First-principles data

We ran r²SCAN+rVV10 on YSc₂In₃Se₆ in C2/m, #12 and found that its mh* (⊥ ab plane) is 0.12 m_0, its effective hole mass parallel to a is 0.40 m_0 and its mh* along b is 0.41 m_0. When LiLaBiH in P4/nmm, #129 is calculated with r2SCAN, the in-plane (ab) hole effective mass is 0.53 m_0 and the hole effective mass along c is 0.16 m_0. We ran r2SCAN on Cs₂HgPb in Cmcm, #63 and found that its effective hole mass parallel to a is 0.63 m_0, its mh* along b is 2.1 m_0 and its hole effective mass along c is 2.6 m_0. We ran r2SCAN on Ca2InGaO5 in Cmc21 and found that its hole effective mass along c is 0.94 m_0 and its effective hole mass parallel to a is 3.1 m_0. We ran r2SCAN on Ac4O2Se3F2 in P-3m1 and found that its in-plane (ab) hole effective mass is 1.3 m_0 and its hole effective mass along c is 4.6 m_0. We ran r²SCAN+rVV10 on KCuAu₂S₂ in C2/m, #12 and found that its hole eff. mass (8° from a) is 0.36 m_0, its mh* along b is 0.49 m_0 and its hole eff. mass (8° from ab-plane normal) is 1.1 m_0. When Na₂UTiSe₄ in P2/m, #10 is calculated with r2SCAN, the mh* along b is 1.3 m_0 and the effective hole mass parallel to a is 4.6 m_0. We ran r2SCAN on Ca₂LaRuO₆ in P2₁/c, #14 and found that its mh* along b is 5.2 m_0, its effective mass of holes at 23° to the bc-plane normal is 5.3 m_0 and its m*h (4° off [101̄]) is 11 m_0. When NaScVCl6 in P-31c is calculated with r²SCAN+U, the in-plane (ab) hole effective mass is 23 m_0 and the hole effective mass along c is 20 m_0. When Mg₂ZnN₂ in I4/mmm, #139 is calculated with r2SCAN, the in-plane (ab) hole effective mass is 0.83 m_0 and the hole effective mass along c is 1.4 m_0. When Ag₃TaBr₂Cl₆ in C2/m, #12 is calculated with r²SCAN+rVV10, the effective mass of holes at 8° to the bc-plane normal is 0.58 m_0, the mh* along b is 1.7 m_0 and the hole effective mass at 8° from the c axis is 2.9 m_0. We ran r²SCAN+rVV10 on C₁₇H₁₄N₂O₂ in P1̄, #2 and found that its m*h (10° off [11̄1̄]) is 6.8 m_0, its m*h (4° off [011̄]) is 22 m_0 and its effective mass of holes at 18° to the bc-plane normal is 50 m_0. When CaNiF₆ in R3̄, #148 is calculated with r²SCAN+U, the in-plane (ab) hole effective mass is 7.0 m_0 and the hole effective mass along c is 4.8 m_0. We ran r2SCAN on BaScReO₆ in P312, #149 and found that its in-plane (ab) hole effective mass is 1.5 m_0 and its hole effective mass along c is 1.6 m_0. We ran r²SCAN+rVV10 on Tl₂NdPmSe₄ in P2/m, #10 and found that its mh* (⊥ ab plane) is 0.19 m_0, its effective hole mass parallel to a is 0.38 m_0 and its mh* along b is 0.39 m_0. When Mg2CdAs2 in P3m1 is calculated with r2SCAN, the in-plane (ab) hole effective mass is 1.3 m_0 and the hole effective mass along c is 0.18 m_0. We ran r2SCAN on HgPdF4 in P21/c and found that its m*h (5° off [101̄]) is 2.3 m_0, its mh* along b is 4.1 m_0 and its m*h (4° off [101]) is 4.1 m_0. When Cs2ReO2Cl4 in I4/mmm is calculated with r²SCAN+rVV10, the in-plane (ab) hole effective mass is 4.1 m_0 and the hole effective mass along c is 13 m_0. We ran r²SCAN+rVV10 on ScHBr2 in R3m and found that its in-plane (ab) hole effective mass is 1.5 m_0 and its hole effective mass along c is 0.70 m_0. We ran r²SCAN+rVV10 on Cs₇SbH₂Br₂ in Imm2, #44 and found that its hole effective mass along c is 0.95 m_0 and its effective hole mass parallel to a is 1.1 m_0. We ran r²SCAN+U on TlBi₂CrO₆ in R3, #146 and found that its in-plane (ab) hole effective mass is 2.4 m_0 and its hole effective mass along c is 5.4 m_0. When CoSc₂SnO₆ in R3, #146 is calculated with r²SCAN+U, the hole effective mass along c is 28 m_0. When Rb₂PdI₃F in Amm2, #38 is calculated with r²SCAN+rVV10, the effective hole mass parallel to a is 0.66 m_0, the mh* along b is 4.4 m_0 and the hole effective mass along c is 12 m_0. When NaTl₂AlBr₆ in P3̄m1, #164 is calculated with r²SCAN+rVV10, the in-plane (ab) hole effective mass is 1.4 m_0 and the hole effective mass along c is 7.8 m_0.